Simulation summary

According to r²SCAN, MnNa2N2 [Ibam, no. 72] has a net magnetic moment of 0.00 μB/formula unit.
According to r²SCANh, W8Mg15PbO40 [Cm, no. 8] has a net moment per formula unit of 0.00 μB.
According to r²SCAN+U, Fe3F8 [P-1] has a magnetic moment per formula unit of 4.00 μB.
At the HSE06 level, Pb5CoGd [P4/mmm, no. 123] (remark: another spin order may be lower) shows a total magnetic moment of 8.7 μB/formula unit.
At the HSE06 level, YNaB4C4 [I422, no. 97] shows a net moment per formula unit of 0.00 μB.
According to r²SCAN, TaNa3S4 [I-43m, no. 217] has a net magnetic moment of 0.00 μB per formula unit.
According to HSE06, Cd2OTe [I-42d, no. 122] has a magnetic moment of 0.00 μB/formula unit.
According to r²SCAN, Ta2Fe3Ga [P63/mmc] has a magnetic moment of 0.00 μB/formula unit.
At the PBEsol level, RhEuSi [P4/nmm, no. 129] (remark: other calculations of this phase find no net moment) shows a total magnetic moment of 7.13 μB/formula unit.
According to r²SCAN+rVV10, Bi3Y10Sb3 [P-62m, no. 189] has a net magnetic moment of 2.6 μB/formula unit.
According to r²SCAN, Hf3TiO18As4 [Cm, no. 8] has a net moment of 0.00 μB/formula unit.
According to r²SCAN+U, MnMg3O4 [Cmmm, no. 65] has a total spin moment of 0.00 μB/formula unit.
At the r²SCAN level, Sn2ULi3S6 [C2/m, no. 12] shows a net moment of 0.00 μB/formula unit.
According to PBE+U, Na2MnV2O7 [P-421m] (remark: another spin order may be lower) has a total magnetic moment per formula unit of 5.00 Bohr magnetons.
At the r²SCAN level, CaCuSi2 [P21/m] shows a net magnetic moment of 0.00 μB per formula unit.
At the r²SCAN+U+rVV10 level, MnRuO7S [Cmc2_1, no. 36] (remark: the magnetic order is undecided) shows a magnetic moment of 3.0 μB per formula unit.